Computed values

Formula & Symmetry & System & Method & Result \\
\hline
Sc$_6$TeO$_{12}$ & R$\bar{3}$ & - & HSE06+BSE & binding energy of the lowest direct exciton 0.922 eV; refractive index at 589 nm with excitons 2.086 \\
phosphorus(III) fluoride & P6$_3$ & - & HSE06+BSE & binding energy of the lowest direct exciton 2.777 eV; energy of the lowest bright exciton 4.755 eV; refractive index at 589 nm with excitons 1.542 \\
Ba$_3$SrTa$_2$O$_9$ (barium strontium tantalum oxide) & P$\bar{3}$m1 & - & HSE06+BSE & binding energy of the lowest direct exciton 0.726 eV; energy of the lowest bright exciton 4.526 eV; refractive index at 589 nm with excitons 2.156 \\
MgYScHfO6 & R3 & -1.2% biaxial strain in the (0001) plane & HSE06+BSE & binding energy of the lowest direct exciton 1.011 eV; energy of the lowest bright exciton 5.462 eV; refractive index at 589 nm with excitons 2.080 \\